r2SCAN+rVV10 predicts that orthorhombic Rb₃Tl₃As₂ (Cmcm) has a states at Fermi level with spin-orbit coupling of 0.31 per eV per atom.
rev-vdW-DF2 gives monoclinic Pt₅PdS₁₂ (C2/m) a mean electron mass of 0.29 m_e.
r²SCAN predicts that RbPoO2(OH) (P-1) has an energy above hull of 0.0 meV/atom, a cohesive energy of 3.58 eV/atom, a density of 5.60 g/cm³ and a formation energy with spin-orbit coupling of -1.192 eV/atom.
HSE gives N on O's site next to Sr on La's site in hexagonal La2O3 (P-3m1) (remark: the host may rearrange around N_O–Sr_La(+2); the host may rearrange around N_O–Sr_La(+1)) a transition level above valence band (+2/+1) of 1.88 eV and a transition level below conduction band (+2/+1) of 3.43 eV.